First-principles data

crystal & symmetry & case & theory & surface electron affinity (EA) [eV] \\
\hline
monoclinic strontium silver gold oxide Sr$_2$AgAuO$_4$ & C2/m, monoclinic & (010) face, terminated by O over 2 Sr, from the bulk band edges & DFT (r2SCAN) & 1.9 \\
tetragonal Ag$_2$BeS$_4$Sn(1 0 0) & I$\bar{4}$, no. 82 & 5.6 Å film & r²SCAN+D3(BJ) & 3.4 \\
orthorhombic InAsS$_3$ & Pnma, orthorhombic & (103) face, terminated by S over As, S, 2 S, InS$_2$ and As, from the bulk band edges & r²SCAN+rVV10 & 4.9 \\
orthorhombic SrCo(AsO$_4$)(OH) & P2$_1$2$_1$2$_1$, orthorhombic & (110) face, terminated by O over O, Sr and AsO$_2$, from the bulk band edges & r²SCAN+U & 3.2 \\
tetragonal gallium aluminum antimonide GaAlSb$_2$ & I$\bar{4}$2d, tetragonal & (110) face, terminated by GaAlSb$_2$ over GaAlSb$_2$, from the bulk band edges & hybrid DFT (HSE06) & 3.6 \\